tetragonal MgPb₄SSe₄ (space group #87), +1% biaxial strain in the (001) plane by hybrid DFT (HSE06) => lattice constant a 9.548 angstrom, cell length c 6.077 angstrom, density 7.201 g/cm³, mean nearest-neighbour distance 2.842 angstrom, minimum first-shell distance around S 2.926 angstrom, d_max from S to its first coordination shell 3.038 angstrom
VO(HPO4)·4H2O (space group P-1) by r2SCAN+U+rVV10 => Curie-Weiss temperature θ_CW 1.3 K
monoclinic InGa₂MoO₆ (space group #15) by r2SCAN+U => magnitude of the Ga quadrupole coupling constant 17.5 MHz, Ga NQR frequency ν_NQR (highest line) 9.22 MHz, electric field gradient V_zz at Mo -5.99 ×10²¹ V/m², EFG asymmetry parameter η at the Mo site 0.27, magnitude of the Mo quadrupole coupling constant 3.18 MHz, Mo NQR frequency ν_NQR (highest line) 0.942 MHz
monoclinic Zr₄AsTe₅ (space group #12) by r2SCAN+rVV10 => CIE L* 70, redness (a*) 3, yellowness (b*) 13, chroma C* 13
orthorhombic In₅Bi₆ (space group #71) by r2SCAN+rVV10 => ε_2^inter(0.5 eV) 133, ε_2^inter(0.75 eV) 99, ε_2^inter(1 eV) 74, ε_2^inter(1.25 eV) 53, ε_2^inter(1.5 eV) 45, ε_2^inter(2 eV) 29
BaSrSn (space group Pnma) by DFT (r2SCAN) => hydrostatic pressure coefficient of the energy gap -48.1 meV/GPa, computed volumetric deformation potential of the energy gap 1.24 eV, computed dE_g^dir/d ln V 1.24 eV, modulus of hydrostatic compression 25.8 GPa
sulvanite-type Cu₃VTe₄ (space group #215) by r2SCAN and r2SCAN+rVV10 (remark: signs depend on the cell's orientation) => r41 (electronic contribution) 1.08 pm/V
tetragonal Ba₃Sr₅Ti₈O₂₄ (space group #123), +1.5% biaxial strain in the (110) plane by DFT (r2SCAN) => volume per atom 13 Å^3/atom
K2PdO2 (space group Cmc21) by DFT (LDA) => computed direct band gap 1.439 eV
tetragonal MnAu₅In (space group #123), neutral V_Mn, 28-atom cell, from the pure elements by DFT (r2SCAN) => formation enthalpy 0.8 eV
tetragonal Mg₅PdAl (space group #123) by SG4 => volume per atom 20 Å^3/atom
AgNi2AlO4 (space group I-42m) by LDA+U => volume per atom 11 Å^3/atom
Na2UO4 (space group P4/mmm) by r2SCAN+rVV10 => density 4.88 g/cm³, E_compound − E_competing phases 100 meV per atom, cohesive energy per atom 5.54 eV per atom [measured: Na2UO4 (phase not stated): density 5.51 g/cm³]
ErSb(100)/NiSi₂(110) by r2SCAN+rVV10 => ideal work of separation 1.19 J/m^2, shortest nearest-neighbour distance across the interface 2.73 angstrom, contact potential difference Φ(ErSb) − Φ(NiSi₂) -0.61 eV
orthorhombic AgBi₃O₄Cl₂ (space group #38) by DFT (r2SCAN) => n-type DOS effective mass 0.80 mₑ, effective density of states in the conduction band at room temperature 1.8e+19 per cm³, energy difference between the first and second conduction bands 1.07 eV, m_h 4.9 mₑ, m*_DOS,h 7.2 mₑ, VB effective density of states at room temperature 4.9e+20 per cm³
MgHf3N (space group R-3m) by hybrid DFT (HSE06) => computed band gap 0.0 eV
tetragonal Al₂BiP (space group #122), at 300 K by r2SCAN+rVV10 => lattice thermal conductivity 23 W/m·K, monoisotopic lattice thermal conductivity 23 W/m·K, lattice thermal conductivity including grain-boundary scattering (100 nm grains) 5.2 W/m·K, phononic thermal diffusivity 16 mm²/s, volumetric heat capacity at constant volume 1.44 MJ/(m³ K), mode-heat-capacity-weighted average anharmonic linewidth as a percentage of frequency 0.55
rhombohedral Ca₄NiO₆ (space group #167) by DFT (r2SCAN) => volume per atom 12 Å^3/atom
CuAlSeTe (space group Cc) by DD-r2SCANH => computed band gap 2.3 eV
tetragonal Cs₂PbGe (space group #88) by DFT (r2SCAN) => volume per atom 44 Å^3/atom
GaP₁₋ₓAsₓ (x = 0.636) (space group #216), random mixed crystal by hybrid DFT (HSE06) => computed band gap 1.8 eV
orthorhombic K₃ScSb₂ (space group #72) by r2SCAN with spin–orbit coupling => hole-band spin splitting 0.00 meV, linear-in-k valence-band spin-splitting parameter 0.00 eV Å, conduction-band spin splitting 0.00 meV, spin-splitting strength α in the conduction band 0.00 eV Å
hexagonal MgMn₄GaC₂ (space group #187) by DFT (r2SCAN) => modulus of rigidity 87.9 GPa, elastic modulus (E) 214 GPa, transverse contraction ratio 0.22, density 5.80 g/cm³, modulus of hydrostatic compression 127 GPa, universal anisotropy index (5G_V/G_R + K_V/K_R − 6) 0.11
tetragonal Zr₂TiO₆ (space group #136) by hybrid DFT (HSE06) => computed direct band gap 4.27 eV, computed E_g^SOC 4.20 eV